Calculated properties

Task: estimate the r2SCAN+U result for CuMn2Fe3(PO4)6 (space group P1).
Answer: energy above hull 86 meV/atom and density 3.55 g/cm³

Task: estimate the r2SCAN+rVV10 result for Hg2WO4 (space group C2/c).
Answer: energy above hull 0.0 meV/atom, cohesive energy 4.55 eV/atom, density 9.67 g/cm³ and formation energy with spin-orbit coupling -1.502 eV/atom
Experimentally, Hg2WO4 (phase not stated) has a formation enthalpy of -958 kJ/mol (298 K).

Q: What does r2SCAN+U give for MnVF6 (space group P-1)?
A: The energy above hull is 0.0 meV/atom and the density is 3.44 g/cm³.

Q: What does r2SCAN+U give for Li4FeSbTe2O12 (space group P1)?
A: The energy above hull is 23 meV/atom, the density is 5.38 g/cm³ and the formation energy with spin-orbit coupling is -1.719 eV/atom.

Task: estimate the r2SCAN+rVV10 result for K2OsI2Cl4 (space group C2/m).
Answer: energy above hull 45 meV/atom, cohesive energy 3.27 eV/atom, density 4.09 g/cm³ and formation energy with spin-orbit coupling -1.205 eV/atom

Task: estimate the r2SCAN+rVV10 result for W3MoTe8 (space group P-6m2).
Answer: energy above hull 23 meV/atom, cohesive energy 4.41 eV/atom, density 8.99 g/cm³ and formation energy with spin-orbit coupling -0.115 eV/atom

Task: estimate the r2SCAN+rVV10 result for Rb2TiP2 (space group Ibam).
Answer: energy above hull 0.0 meV/atom, cohesive energy 3.54 eV/atom and density 2.98 g/cm³

Task: estimate the r2SCAN+rVV10 result for C10H8MnN6O4S2 (space group P-1).
Answer: energy above hull 455 meV/atom, cohesive energy 4.77 eV/atom and density 1.89 g/cm³

Q: What does r2SCAN+U give for Na4NiSeO6 (space group C2)?
A: The energy above hull is 30 meV/atom and the density is 4.22 g/cm³.

Q: What does r2SCAN+rVV10 give for C21H24O8S2 (space group P1)?
A: The energy above hull is 245 meV/atom, the cohesive energy is 4.76 eV/atom and the density is 1.49 g/cm³.

Q: What does r2SCAN+U give for KMnAlO4 (space group P2/m)?
A: The energy above hull is 10 meV/atom and the density is 3.49 g/cm³.

Q: What does r2SCAN+rVV10 give for KCaP (space group P4/nmm)?
A: The energy above hull is 0.0 meV/atom, the cohesive energy is 3.20 eV/atom and the density is 1.98 g/cm³.

Task: estimate the r2SCAN+rVV10 result for Rb4SrBr6 (space group R-3c).
Answer: energy above hull 10 meV/atom, cohesive energy 3.39 eV/atom and density 3.63 g/cm³

Q: What does r2SCAN give for Sr6La3Cu3Ti3O20 (space group Cm)?
A: The energy above hull is 15 meV/atom, the cohesive energy is 5.94 eV/atom and the density is 5.81 g/cm³.

Task: estimate the r2SCAN result for CoNbO4 (space group C2/m).
Answer: energy above hull 38 meV/atom, cohesive energy 5.95 eV/atom and density 5.10 g/cm³

Q: What does r2SCAN+rVV10 give for KBiIn2Cl6 (space group R3)?
A: The energy above hull is 129 meV/atom, the cohesive energy is 3.00 eV/atom, the density is 3.68 g/cm³ and the formation energy with spin-orbit coupling is -1.286 eV/atom.